Calculated properties

compound	space group	lab value	theory	result
chalcopyrite cadmium silicon arsenide (1 1 0)	-	CdSiAs2 (chalcopyrite, I-42d): surface electron affinity = 3.85 eV	band alignment in G0W0 (on r²SCAN's bands)	surface IP (G0W0) 5.76 eV; EA (G0W0, most stable surface) 4.19 eV
Ba4PbZr3O12	Im-3m, cubic	-	DFT-r2SCAN	average partial charge on barium by Bader partitioning 1.59 e; average partial charge on lead by Bader partitioning 2.17 e; average partial charge on zirconium by Bader partitioning 2.64 e; average partial charge on oxygen by Bader partitioning -1.37 e